First-principles data

In2PbZrO6 in R3 was studied in BLYP, where its reciprocal of the direction-averaged inverse hole effective mass equals 2.479 m₀.

Within r2SCAN+rVV10, bismuthinite (Bi2S3) in Pnma is found to have a reciprocal of the direction-averaged inverse hole effective mass of 1.809 m₀.

Within MS1, Zn3Cd2S2Te3 in Cm is found to have a reciprocal of the direction-averaged inverse hole effective mass of 0.383 m₀.

Within TPSS, Ir4P3N5 in P1 (remark: doubtful) is found to have a reciprocal of the direction-averaged inverse hole effective mass of 0.431 m₀.

Sr3In2O6 in I4/mmm (under biaxial strain of +1.5% in the (001) plane) was studied in HLE16, where its reciprocal of the direction-averaged inverse hole effective mass equals 1.607 m₀.

Within BEEF-vdW, Sc2In2Al3N7 in Cm (remark: doubtful) is found to have a reciprocal of the direction-averaged inverse hole effective mass of 1.130 m₀.

Within r2SCAN+rVV10, ScFeO3 in P4mm (remark: doubtful) is found to have a reciprocal of the direction-averaged inverse hole effective mass of 3.145 m₀.

Within rev-vdW-DF2, Pb6S5Te in C2/m (remark: doubtful) is found to have a reciprocal of the direction-averaged inverse hole effective mass of 0.135 m₀.

Within mTASK, InGaBr6 in C2 is found to have a reciprocal of the direction-averaged inverse hole effective mass of 1.774 m₀.

BaSI in Immm was studied in GLLB-SC, where its reciprocal of the direction-averaged inverse hole effective mass equals 3.796 m₀.

Within r²SCAN, Pb3MgS4 in P4/mmm is found to have a reciprocal of the direction-averaged inverse hole effective mass of 0.148 m₀.

Within r²SCAN, Zn4Pb2Se4TeS in Cm is found to have a reciprocal of the direction-averaged inverse hole effective mass of 1.034 m₀.

Within r²SCAN, SrHOI in P63mc is found to have a reciprocal of the direction-averaged inverse hole effective mass of 0.890 m₀.

Within r²SCAN, SnGe2Si3N8 in Cc (remark: doubtful) is found to have a reciprocal of the direction-averaged inverse hole effective mass of 1.385 m₀.

Within LDA, Sc2BiSbTe6 in Cm is found to have a reciprocal of the direction-averaged inverse hole effective mass of 0.356 m₀.

Within PBEsol, Ba2Sr2Ti2Se5S3 in P1 (remark: doubtful) is found to have a reciprocal of the direction-averaged inverse hole effective mass of 1.342 m₀.

AlGa3Sb2As2 in Amm2 was studied in mBJ, where its reciprocal of the direction-averaged inverse hole effective mass equals 0.193 m₀.

Y4N2Br3Cl3 in Cm was studied in r2SCAN+D3(BJ)-ATM, where its reciprocal of the direction-averaged inverse hole effective mass equals 2.654 m₀ and its mixing energy relative to Y2NCl3 and Y2NBr3 in the C2/m structure equals 0.810 meV atom⁻¹.

Within SG4, C8H20Cl4Se2Sn in P21/c (at a pressure of 1 GPa) (remark: doubtful) is found to have a reciprocal of the direction-averaged inverse hole effective mass of 2.646 m₀.

Within r²SCAN, ScIn5N6 in P3m1 is found to have a reciprocal of the direction-averaged inverse hole effective mass of 0.300 m₀.

Within rVV10, Bi3SbS3Te3 in Pm (remark: doubtful) is found to have a reciprocal of the direction-averaged inverse hole effective mass of 0.209 m₀.

NaCaCdInBr6 in R3 was studied in PBEsol, where its reciprocal of the direction-averaged inverse hole effective mass equals 3.504 m₀, its VRH shear modulus G equals 7.31 GPa, its VRH-averaged elastic modulus E equals 19.99 GPa, its single-crystal elastic constant C11 equals 36.32 GPa, its single-crystal elastic constant C12 equals 22.99 GPa and its single-crystal elastic constant C13 equals 20.12 GPa.

A sheet of LiCrBr4 in P2/m (2 layers) was studied in HISS, where its reciprocal of the direction-averaged inverse hole effective mass equals 0.974 m₀ and its highest spin moment of any atom equals 3.052 Bohr magnetons.

Ba2SrLaRuZnO8 in Amm2 was studied in r²SCAN (remark: doubtful), where its reciprocal of the direction-averaged inverse hole effective mass equals 1.987 m₀.

Within rev-vdW-DF2, C24H20ClNO2Se2 in P-1 is found to have a reciprocal of the direction-averaged inverse hole effective mass of 5.419 m₀.

In2PbCl2Br2 in C2/m (under biaxial strain of -1.2% in the (001) plane) was studied in LDA, where its reciprocal of the direction-averaged inverse hole effective mass equals 0.639 m₀.

BeHg3S4 in P-43m was studied in r²SCAN, where its reciprocal of the direction-averaged inverse hole effective mass equals 0.883 m₀.

Within PBEsol, HfGeSi2O8 in P3 (under biaxial strain of +0.8% in the (0001) plane) (remark: doubtful) is found to have a reciprocal of the direction-averaged inverse hole effective mass of 2.367 m₀.

Within r²SCAN, Au2HgSiSe4 in Pmn21 (remark: doubtful) is found to have a reciprocal of the direction-averaged inverse hole effective mass of 0.757 m₀.

Within r2SCAN+rVV10, TaGaSeCl4 in C2 is found to have a reciprocal of the direction-averaged inverse hole effective mass of 0.521 m₀.

Ag2HgBr2I2 in P1 was studied in optB88-vdW, where its reciprocal of the direction-averaged inverse hole effective mass equals 0.538 m₀.

C18H14N2O2Te2 in P21/c was studied in LDA (remark: doubtful), where its reciprocal of the direction-averaged inverse hole effective mass equals 2.869 m₀.